DFT-r2SCAN gives BaNb2O6 (space group P4/m) a distance to the next valence band of 0.00 eV.
r2SCAN+rVV10 gives C$_7$H$_7$NO$_3$ (space group P$\bar{1}$) a distance to the next valence band of 0.37 eV.
DFT-r2SCAN predicts that Li$_2$Mg$_3$Cl$_8$ (space group C2/m) has a distance to the next valence band of 0.08 eV.
DFT-r2SCAN predicts that Sr$_6$GeO$_8$ (space group Fm$\bar{3}$m) has a distance to the next valence band of 0.00 eV.